r2SCAN predicts that Zr2GaGe3 (Amm2) has an E_hull of 0.0 meV/atom, an atomization energy per atom of 4.95 eV/atom, an electronic density of states at the Fermi level N(E_F) of 0.26 per eV per atom, a bare Sommerfeld coefficient of 3.66 mJ/(mol K²) and a ρ of 7.18 g/cm^3. r2SCAN, harmonic, at constant volume gives MgHg3Te4 (P-43m) a constant-volume heat capacity at 298 K (r2SCAN, harmonic approximation) of 194.4 J/(mol K). r2SCAN+rVV10 predicts that Sr4P2O (Cmce) has a heat capacity at 50 K and constant volume of 61.6 J/(mol K), a heat capacity at 100 K and constant volume of 114.8 J/(mol K), a heat capacity at 200 K and constant volume of 151.9 J/(mol K), a heat capacity at 298 K and constant volume of 163.1 J/(mol K), a heat capacity at 600 K and constant volume of 171.5 J/(mol K) and a heat capacity at 1000 K and constant volume of 173.6 J/(mol K). r2SCAN predicts that melt-quenched amorphous NiTi (remark: a learned potential made the glass) has a vibrational entropy (300 K) of 3.69 k_B per atom and a zero-point vibrational energy of 35.0 meV/atom. r2SCAN gives YMgPdAu (F-43m) an E_hull of 46 meV/atom, an atomization energy per atom of 4.13 eV/atom, an electronic density of states at the Fermi level N(E_F) of 0.57 per eV per atom, a bare Sommerfeld coefficient of 5.40 mJ/(mol K²), a ρ of 8.76 g/cm^3 and a spin-orbit-corrected formation energy per atom of -0.801 eV/atom. r2SCAN gives Ir₃Ca₂Si₅ (C2/c) an E_hull of 0.0 meV/atom, an atomization energy per atom of 5.75 eV/atom, an electronic density of states at the Fermi level N(E_F) of 0.21 per eV per atom, a bare Sommerfeld coefficient of 4.9 mJ/(mol K²), a ρ of 8.01 g/cm^3 and a spin-orbit-corrected formation energy per atom of -0.852 eV/atom. r2SCAN+rVV10 gives Y₆As₂Te₃Se (C2/m) an E_hull of 17 meV/atom, an atomization energy per atom of 5.32 eV/atom, an electronic density of states at the Fermi level N(E_F) of 0.35 per eV per atom, a bare Sommerfeld coefficient of 10.0 mJ/(mol K²), a ρ of 5.97 g/cm^3 and a spin-orbit-corrected formation energy per atom of -1.787 eV/atom. r2SCAN predicts that Sc5Co4Ru (P4/mmm) has an E_hull of 3 meV/atom, an atomization energy per atom of 4.89 eV/atom, an electronic density of states at the Fermi level N(E_F) of 0.32 per eV per atom, a bare Sommerfeld coefficient of 7.6 mJ/(mol K²) and a ρ of 5.94 g/cm^3. r2SCAN gives ZnRuHf₂ (P4/mmm) an E_hull of 64 meV/atom, an atomization energy per atom of 5.61 eV/atom, an electronic density of states at the Fermi level N(E_F) of 0.28 per eV per atom, a bare Sommerfeld coefficient of 2.64 mJ/(mol K²), a ρ of 12.53 g/cm^3 and a spin-orbit-corrected formation energy per atom of -0.497 eV/atom. r2SCAN+rVV10 predicts that W₂NbSe₄S₂ (R3m) has an E_hull of 28 meV/atom, an atomization energy per atom of 5.32 eV/atom, an electronic density of states at the Fermi level N(E_F) of 0.29 per eV per atom, a bare Sommerfeld coefficient of 6.21 mJ/(mol K²), a ρ of 7.64 g/cm^3 and a spin-orbit-corrected formation energy per atom of -0.804 eV/atom. PBEsol gives Al₃AgCu₂O₆ (C2/m) a ⟨ε_∞⟩ of 5.768, a coefficient of linear expansion at 300 K averaged over the three principal axes of 6.932 ppm/°C, a Grüneisen constant γ at 300 K of 1.218, a constant-pressure heat capacity (Cp) at 300 K of 217.4 J/(mol K), a standard entropy at 298.15 K of 203.2 J/(mol K) and a n_∞ (orientational average) of 2.402. r2SCAN predicts that BaS4O13 (C2/c) has an entropy of lattice vibrations at 50 K of 49 J/(mol K), an entropy of lattice vibrations at 100 K of 126 J/(mol K), an entropy of lattice vibrations at 200 K of 256 J/(mol K), an entropy of lattice vibrations at 298 K of 360 J/(mol K), an entropy of lattice vibrations at 600 K of 594 J/(mol K) and an entropy of lattice vibrations at 1000 K of 797 J/(mol K).